First-principles data

[DFT-r2SCAN] LaZrN2 (Fd-3m): 633 nm reflectivity contrast between light polarizations = 0 points, ⟨ε2^inter⟩ (λ = 800–2500 nm) = 12.7, mean absorption cross section per unit volume of a small sphere in water at wavelengths from 700 to 1350 nm = 16.4 μm² per μm³, mean absorption cross section per unit volume of a small sphere in water at wavelengths from 400 to 700 nm = 23.7 μm² per μm³